Crystal  Space group  Method  Remark  Result
LiLa4CuO8  #65  a calculation of effective masses (r2SCAN on HSE06's structure, without spin-orbit coupling)  or more  maximum directional electron effective mass 50 m₀
Si15N19  #12  DFT (r2SCAN)  or more  maximum directional electron effective mass 50 m₀; maximum eigenvalue of the hole effective-mass tensor 50 m₀
Si4CH3Br  #143  a calculation of effective masses (r2SCAN on HSE06+D3's structure, without spin-orbit coupling)  or more  maximum directional electron effective mass 50 m₀
HfNI  #59  DFT (r2SCAN)  or more  maximum directional electron effective mass 50 m₀
KMo2SbO8  #2  DFT (r2SCAN)  or more  maximum directional electron effective mass 50 m₀